DFT results

| crystal | symmetry | theory | result |
|---|---|---|---|
| tetragonal CoNi2Zn | P4/mmm | PBEsol+DMFT | electronic heat capacity coefficient γ 65.72 mJ/(mol K²) |
| rhombohedral Rb3Ce3MgS8 | R-3m | r2SCAN+rVV10 | energy above hull 57 meV/atom; cohesive energy 4.69 eV/atom; states at Fermi level 0.91 per eV per atom; unenhanced Sommerfeld coefficient 32.2 mJ/(mol K²); density 3.64 g/cm³ |
| monoclinic Si2SO3 | C2 | PET-OMAD-S (machine-learned potential) | mean linear thermal expansion coefficient at 300 K 9.069 10⁻⁶/K; mean Grüneisen parameter at 300 K 0.415; heat capacity at constant pressure at 300 K 99.12 J/(mol K); entropy at 298.15 K 101.46 J/(mol K) |
| monoclinic Pd8ZnBi2 | C2/m | r2SCAN meta-GGA | energy above hull 51 meV/atom; cohesive energy 3.78 eV/atom; states at Fermi level 0.42 per eV per atom; unenhanced Sommerfeld coefficient 10.8 mJ/(mol K²); density 11.97 g/cm³; formation energy with spin-orbit coupling -0.218 eV/atom |